First-principles data

Cu3Pt3S8 (space group R-3m)
functional: r2SCAN meta-GGA
N_3d(E_F) of Cu in states/(eV·Cu atom): 0.39
N_5d(E_F) of Pt in states/(eV·Pt atom): 0.038
N_3p(E_F) of S in states/(eV·S atom): 0.18

ZrMoCo₄ (space group F4̄3m, no. 216)
functional: r2SCAN+rVV10
volume per atom: 12 Å3/atom

AuSn2Se (space group R-3m)
functional: r2SCAN+rVV10
Se 4p orbital occupancy per atom: 4.4
centroid of the occupied Se 4p PDOS (E_F = 0): -3.72 eV

C₆H₁₂CuN₄OS₂ (space group Cc, no. 9)
functional: HSE06 hybrid DFT
largest absolute integrated magnetization in any Cu atomic sphere: 0.72 μB